DFT results

r2SCAN gives Sc3La5 (Cmmm, no. 65) a nearest neighbours (La–Sc) of 3.43 Å and a nearest neighbours (La–La) of 3.53 Å.
r2SCAN gives SnNiCe (Pnma, no. 62) a nearest neighbours (Ni–Sn) of 2.62 Å and a nearest neighbours (Ce–Ni) of 2.93 Å.
r2SCAN gives AlPtY (Pnma, no. 62) a nearest neighbours (Pt–Al) of 2.59 Å and a nearest neighbours (Y–Pt) of 2.86 Å.
r2SCAN gives Fe14ZnGa (Cmmm) a nearest neighbours (Fe–Fe) of 2.45 Å, a nearest neighbours (Fe–Ga) of 2.49 Å and a nearest neighbours (Fe–Zn) of 2.49 Å.